When Fe<sub>3</sub>IrSi<sub>4</sub> in R3, No. 146 is calculated with PBEsol+DMFT, the electronic specific-heat coefficient γ is 32.256 mJ/(mol K²).